Simulation summary

Crystal  Space group  Functional  VB1–VB2 splitting [eV]
triclinic C28H24N2O4S4  P-1  r2SCAN+rVV10  0.87
orthorhombic ScNa2Cl5  Cmcm  r2SCAN+rVV10  0.09
monoclinic ZrGaF5  P2_1/c  r2SCAN  0.00
HgZnI2  Cmme  r2SCAN+rVV10  0.25
monoclinic AuK4ICl2  P2/m  r2SCAN+rVV10  0.72
AlF3  P4/nmm  r2SCAN  0.03
Ba2Sr(BO3)2  R-3m  r2SCAN  0.13
monoclinic PtSrH3  C2/c  r2SCAN  0.01